First-principles data

Within PBEsol, CaScSb2 (I4/mmm) is found to have a volume of the conventional unit cell (16 atoms) of 432.3 Å³. GaAgPdBa (R3m, No. 160) was studied in HSE06, where its cell volume (hexagonal axes) equals 305.8 Å³ and its number of formula units Z equals 3. SiSe2 (Cc, No. 9) was studied in PET-OMAD-S (machine-learned potential), where its cell volume V equals 643.0 Å³ and its number of atoms in the cell equals 24. Within r2SCAN, Au2MgGeTe4 (I-42m, No. 121) is found to have a conventional cell volume of 502.1 Å³, a number of atoms in the cell of 16 and a volume per atom of 31.38 Å³. Within HSE06, SnSrO3 (R-3c, No. 167) is found to have a cell volume V (hexagonal axes) of 397.7 Å³ and a number of formula units Z of 6. Within PBEsol, Ga2CuPt4La (R-3m, No. 166) is found to have a unit cell volume (hexagonal axes) of 409.5 Å³ and a number of atoms in the cell of 24. TaLaP2I2 (R-3m, No. 166) was studied in rev-vdW-DF2, where its volume of the unit cell (hexagonal axes) equals 469.2 Å³ and its number of atoms in the cell equals 18. Within MACE-MPA-0 (machine-learned potential), NiCoHfSi2 (C2/m, No. 12) is found to have a volume of the conventional unit cell of 271.2 Å³ and a number of formula units Z of 4. NbTi2 (I4/mmm, No. 139) was studied in LAK, where its unit cell volume (Z = 2) equals 110.2 Å³. Within r2SCAN, ZrSe (Cmcm, No. 63) is found to have a cell volume V of 159.8 Å³ and a number of atoms in the cell of 8. Within PET-OMAD-S (machine-learned potential), In2GaAlS6 (P-6m2) is found to have a volume of the unit cell of 206.9 Å³ and a number of formula units Z of 1. Within r2SCAN, LaMg3Pd2 (P6/mmm) is found to have a conventional cell volume of 383.6 Å³ and a number of atoms in the cell of 18.